formula & symmetry & theory & remark & result \\
\hline
Mg$_{31}$Ru$_{32}$SnP$_{32}$ & Cm & r²SCAN & - & unit-cell volume 2809 Å³; number of formula units Z 2 \\
HgBe$_4$Te$_5$ & I$\bar{4}$m2 & r²SCAN & - & unit-cell volume (Z = 2) 498.2 Å³ \\
CsPdF$_3$ & P6$_3$/mmc & HSE & - & unit-cell volume 536.4 Å³; number of atoms in the cell 30 \\
Fe$_4$CoB$_2$P & I4/mcm & r²SCAN & - & unit-cell volume 302.4 Å³; number of formula units Z 4; volume per atom 9.450 Å³ \\
Pt$_4$Bi$_3$SbSe$_4$ & Cm & PET-MAD-S 1.6 (machine-learned potential) & - & unit-cell volume (24 atoms) 569.0 Å³ \\
Mg$_8$Ag$_6$AlSn & I4/mmm & PET-OMAD-S (machine-learned potential) & doubtful: it relaxed to a cell whose proportions differ from the given one's by over 8% & unit-cell volume (32 atoms) 593.0 Å³; volume per atom 18.53 Å³ \\
BiSbSe2Te & C2/m & PET-OMAD-S+D3(BJ) (machine-learned potential) & - & unit-cell volume 545.2 Å³; number of atoms in the cell 20 \\
ZrSnSe4 & P2/m & PBE+D3(BJ) & - & unit-cell volume (6 atoms) 151.1 Å³; volume per atom 25.18 Å³ \\
TiCuZnCd & Pmmm & GGA-PBEsol & - & unit-cell volume 61.35 Å³; number of formula units Z 1; volume per atom 15.34 Å³ \\
LaNiCuSi$_2$ & P4/nmm & r²SCAN & - & unit-cell volume (10 atoms) 165.1 Å³; volume per atom 16.51 Å³ \\
YScTl$_2$Se$_4$ & P2/m & MS1 & - & unit-cell volume 224.5 Å³; number of formula units Z 1 \\
FeCo$_{10}$B$_3$ & Fm$\bar{3}$m & r²SCAN & - & unit-cell volume 1107 Å³; number of formula units Z 8; volume per atom 9.880 Å³ \\
PtPd$_5$ & Cmmm & SevenNet-l3i5 (machine-learned potential) & - & unit-cell volume 185.4 Å³; number of atoms in the cell 12 \\
Al$_5$GaP$_2$As$_3$Sb & Cm & r²SCAN & - & unit-cell volume (24 atoms) 552.5 Å³ \\
Ag$_2$TlAsS$_4$ & I222 & HSE & doubtful & unit-cell volume 390.3 Å³; number of formula units Z 2; volume per atom 24.39 Å³ \\
TiCoNiZn & F$\bar{4}$3m & r²SCAN & - & unit-cell volume (Z = 4) 196.8 Å³ \\
Ti$_3$V$_3$GaGe & R3 & GGA-PBEsol & - & unit-cell volume (hexagonal axes) 343.2 Å³; number of formula units Z 3; volume per atom 14.30 Å³ \\
FePt$_4$Ni$_2$Pd & Pm & EAM (force field) & - & unit-cell volume (Z = 1) 106.8 Å³; volume per atom 13.35 Å³ \\
Ir$_2$Pt & P$\bar{3}$m1 & r²SCAN & - & unit-cell volume 87.36 Å³; number of atoms in the cell 6 \\
HfPd$_3$Zn$_2$ & P4/mmm & r²SCAN+D3(BJ) & - & unit-cell volume 91.45 Å³; number of formula units Z 1 \\
Zn$_2$Si$_2$BN$_5$ & P2$_1$ & r²SCAN & - & unit-cell volume 185.2 Å³; number of formula units Z 2 \\
MgLaCo2Sb2 & P-3m1 & r²SCAN & - & unit-cell volume 119.4 Å³; number of atoms in the cell 6 \\
PbTe & P6$_3$/mmc & GGA-PBEsol & - & unit-cell volume (4 atoms) 165.2 Å³ \\
SrAl$_2$S$_2$Se$_2$ & Cccm & GGA-PBEsol & - & unit-cell volume 685.4 Å³; number of formula units Z 4 \\
Ta4AuZnC2 & P-6m2 & r²SCAN & - & unit-cell volume 115.8 Å³; number of formula units Z 1; volume per atom 14.47 Å³ \\
BaGa$_2$B$_2$O$_7$ & R32 & r²SCAN & - & unit-cell volume (hexagonal axes) 563.3 Å³; number of formula units Z 3; volume per atom 15.65 Å³ \\
Gd6PdAl3 & Immm & r²SCAN & - & unit-cell volume 1066 Å³; number of formula units Z 4; volume per atom 26.65 Å³ \\
NaCaTmS$_3$ & C2/m & r²SCAN+rVV10 & - & unit-cell volume 525.4 Å³; number of atoms in the cell 24 \\
c-TiS$_2$ & - & r²SCAN & - & unit-cell volume (Z = 16) 945.1 Å³ \\
ZrRu2Si2 & I4/mmm & HSE & - & unit-cell volume (10 atoms) 153.3 Å³ \\
CaNd$_2$SnC & P4/mmm & r²SCAN & - & unit-cell volume 129.8 Å³; number of atoms in the cell 5; volume per atom 25.97 Å³ \\
SrPbSSe & R3m & PET-OMAD-S (machine-learned potential) & - & unit-cell volume (hexagonal axes) 333.9 Å³; number of atoms in the cell 12; volume per atom 27.82 Å³ \\